Neutral Vac_Zn in ZnCa2N2 (I4/mmm) (Zn-rich) was studied in r2SCAN, where its unrelaxed E_form equals 4.05 eV and its change in total magnetization equals 2 μ_B. Neutral Vac_Zn in ZnCo4La (P-6m2) (Zn-rich) was studied in r2SCAN (remark: Another defect let the crystal relax to a form that is 8 meV per atom lower, so the crystal may be unstable, though in a metal so small a gain may come from the sampling of k-points), where its unrelaxed E_form equals 1.42 eV and its change in total magnetization equals 1.1 μ_B.